compound	symmetry	functional	volume-normalised absorption cross-section of a small spherical particle in water over 400–700 nm [μm²/μm³]	volume-normalised absorption cross-section of a small spherical particle in water over 700–1350 nm [μm²/μm³]
TiNb$_{2}$Si$_{6}$ (titanium niobium silicide)	C222	r2SCAN	8.1	4.8
Ti$_{3}$Ta$_{2}$NbC$_{6}$ (titanium tantalum niobium carbide)	C2/m	r2SCAN	11	12